| formula | space group | method | distance to the next valence band of its spin [eV] |
|---|---|---|---|
| NaGdSiS4 | #4 | r2SCAN meta-GGA | 0.03 |